{"formula": "Zn2SnGeP4", "sg": "I-4", "xc": "DFT (r2SCAN)", "remark": "signs depend on the cell's orientation", "ions' part of the Pockels coefficient (r63) [pm/V]": -0.42, "ions' part of the Pockels coefficient (r41) [pm/V]": -0.41, "ions' part of the Pockels coefficient (r51) [pm/V]": -0.04, "ions' part of the Pockels coefficient (r13) [pm/V]": -0.08}
{"formula": "HfZr3O8", "sg": "P1", "xc": "DFT (r2SCAN)", "remark": "signs depend on the cell's orientation", "ions' part of the Pockels coefficient (r32) [pm/V]": 7.58, "ions' part of the Pockels coefficient (r22) [pm/V]": -6.35, "ions' part of the Pockels coefficient (r12) [pm/V]": 2.24, "ions' part of the Pockels coefficient (r43) [pm/V]": 1.21, "ions' part of the Pockels coefficient (r61) [pm/V]": 0.83, "ions' part of the Pockels coefficient (r33) [pm/V]": -0.30}
{"formula": "niobium pentoxide (Nb2O5)", "sg": "P212121", "xc": "DFT (r2SCAN)", "remark": "signs depend on the cell's orientation", "ions' part of the Pockels coefficient (r52) [pm/V]": 3.67, "ions' part of the Pockels coefficient (r41) [pm/V]": 2.52, "ions' part of the Pockels coefficient (r63) [pm/V]": 1.46}